Rh8Al7Sb (I4/mmm, no. 139), near configuration | DFT (PBEsol) (remark: doubtful) | pair interaction energy (negative = attractive): -0.356 eV
Ru2Zn11In (P1, no. 1), near configuration | PET-OMAD-S (machine-learned potential) | pair interaction energy (negative = attractive): 0.012 eV
Mn2Ag13Bi6O18 (R3m, no. 160), near configuration | hybrid DFT (HSE06) (remark: doubtful: it includes the strain energy of another functional's geometry) | pair interaction energy (negative = attractive): 1.661 eV
Ta3Mo3S5NSe6, free-standing 2D crystal, near configuration | hybrid DFT (HSE06) (remark: doubtful: it includes the strain energy of another functional's geometry) | pair interaction energy (negative = attractive): -0.898 eV
Sb12P2Se14Te7 (P1, no. 1), middle dopant–dopant configuration | MACE-MPA-0 (machine-learned potential) (remark: doubtful: it includes the strain energy of another functional's geometry) | pair interaction energy (negative = attractive): -0.055 eV
Cd4Zn4SeO7 (R3m, no. 160), dopants far apart | r²SCAN+D3(BJ)-ATM (remark: doubtful: it includes the strain energy of another functional's geometry) | pair interaction energy (negative = attractive): -0.970 eV